Computed values

| Crystal | Space group | Case | Functional | Remark | Result |
|---|---|---|---|---|---|
| Au2 Mg4 Rh1 | R-3m, no. 166 | - | r2SCAN meta-GGA | - | unscreened Drude plasma energy 5.35 eV; smallest principal Drude plasma energy ħω_p 4.64 eV; position of the lowest plasmon resonance 8.90 eV; plasmonic FOM (−Re ε/Im ε) at 633 nm 0.49; absorptance averaged over the solar spectrum in the opaque limit 33 %; visible light transmission (VLT) through a 10 nm film 26 % |
| WPt2SSe5 | P3m1 | - | DFT-LDA | doubtful: it includes the strain energy of another functional's geometry | enthalpy of formation -0.33 eV per atom |
| Ba1 O6 Pd1 Te1 | P312, no. 149 | vacant oxygen site | r2SCAN with HSE06 band edges | - | (2+/+) CTL above the VBM 0.70 eV; (2+/+) CTL below the CBM 2.62 eV; (+/0) CTL above the VBM 1.68 eV; (+/0) CTL below the CBM 1.64 eV; (0/-) CTL above the VBM 2.67 eV; (0/-) CTL below the CBM 0.64 eV |
| amorphous SiO2/largely crystalline HfO2 with an oxide layer of 75% Te and 25% Zr | - | - | r2SCAN with HSE06's opening | a learned potential made the glass | theoretical slab energy gap (Ec − Ev) 4.146 eV |
| C8H5ClN4 | P-1, no. 2 | - | SOGGA | - | theoretical Eg (direct) 2.481 eV |
| rhombohedral Bi2Se3(0001)/tetragonal InPS4(100) | - | - | r2SCAN+rVV10 with HSE06 band edges | - | valence band offset (Bi2Se3 relative to InPS4) 1.52 eV; conduction band offset (Bi2Se3 relative to InPS4) -1.73 eV |
| ordered Hg0.25Cd0.75S | Pmn2_1, no. 31 | - | r2SCAN+rVV10 | - | phonon free energy at 50 K 30 meV atom⁻¹; phonon free energy at 100 K 23 meV atom⁻¹; phonon free energy at 200 K -1 meV atom⁻¹; phonon free energy at 298 K -36 meV atom⁻¹; phonon free energy at 600 K -185 meV atom⁻¹; phonon free energy at 1000 K -442 meV atom⁻¹ |
| Ba4 O10 Sc3 | I4/mmm, no. 139 | - | r2SCAN meta-GGA | - | volume scaling exponent of the magnetic moment 0.27; inverse volume compressibility 111 GPa |
| Be1 Te4 Zn3 | Pm, no. 6 | - | MACE-MPA-0 (machine-learned potential) | - | volume per atom 28.1 Å3/atom |
| NaCl-type protactinium monocarbide | - | spin-orbit: if heavy | the Boltzmann equation for a metal (r2SCAN, scaled by Ziman's formula, with PBEsol's spin-orbit correction) | - | r2SCAN Ziman electron-phonon resistivity at 77 K, SOC-corrected where applicable 1.88 μΩ·cm |
| Cl7 Ir1 Na3 | Cm, no. 8 | - | r2SCAN+rVV10 | - | net spin moment 0.09 μB/atom |
| Ca3SiP4 | Pnma | - | r2SCAN meta-GGA | - | shortest Si–P bond length 2.17 angstrom; shortest P–P distance 2.27 angstrom; shortest Ca–P bond length 2.81 angstrom |
| Ba1 Ca1 Fe1 N2 | C2/m, no. 12 | temp. 300 K | r2SCAN meta-GGA | - | κL,a 7.5 W/m-K; κL,b 6.3 W/m-K; lattice thermal conductivity along the c axis 5.7 W/m-K |
| ordered Hf0.5Zr0.5O2 | Cmmm, no. 65 | chromium at the zirconium position | DD-RSH-CAM | - | (-/2-) CTL above the VBM 4.96 eV; (-/2-) CTL below the CBM 1.48 eV |
| Au2 Ba1 Ca1 Zn2 | P-3m1, no. 164 | - | r2SCAN meta-GGA | - | resistivity × MFP, worst axis 38.0 ×10⁻¹⁶ Ω m² |
| Ga2 Mn1 Ti1 | P4/mmm, no. 123 | - | r2SCAN meta-GGA | - | ε″ (interband, 0.5 eV) 24; ε″ (interband, 0.75 eV) 38; ε″ (interband, 1 eV) 28; ε″ (interband, 1.25 eV) 21; ε″ (interband, 1.5 eV) 18; ε″ (interband, 2 eV) 17 |
| LiTaO2 | P63/mmc | - | HSE06 hybrid DFT | - | theoretical energy gap 2.71 eV |
| Y6Rh5Zn | Immm | - | r2SCAN meta-GGA | metallic, and in good metals electrons carry most of the heat | ratio of bulk to shear moduli (K/G) 2.80; longitudinal sound velocity 4.54 km/s; shear wave velocity 2.23 km/s; Debye sound velocity vD 2.51 km/s; characteristic Debye temperature Θ 274 K; lower limit of lattice thermal conductivity 0.67 W/m-K |
| NaAlPb2O6 | R3 | - | MACE-MPA-0 (machine-learned potential) | - | arithmetic mean of the Voigt and Reuss shear moduli 56.41 GPa; Hill-averaged Young's modulus 142.5 GPa; c11 189.5 GPa; c12 80.41 GPa; c13 50.45 GPa; c33 168.1 GPa |
| Cs2Li2PaTe4 | C2/m | - | r2SCAN+rVV10 | - | pressure derivative of the band gap -28.3 meV/GPa; theoretical volumetric deformation potential of the energy gap 0.70 eV; theoretical volume deformation potential of the minimum direct band gap 0.69 eV; volume scaling exponent of the magnetic moment 0.16; inverse volume compressibility 24.7 GPa |
| Ba1 Ge6 Rh4 | I-42m, no. 121 | - | r2SCAN meta-GGA | - | resistivity × MFP, worst axis 142 ×10⁻¹⁶ Ω m² |
| O5 Sn2 Zn1 | Cmcm, no. 63 | - | r2SCAN meta-GGA | - | shortest Zn–O bond length 1.95 angstrom; shortest Sn–O bond length 2.00 angstrom |
| Mn2 Nb1 P12 | C2/c, no. 15 | (10-1) surface, top layer P, then 3 P | r2SCAN meta-GGA | - | specific surface energy 1.01 J/m2 |
| Ti2W2S5Se3 | Cm | - | GAM | - | density of states N(E) averaged over approximately EF ± 0.4 eV 0.540 states/eV per atom |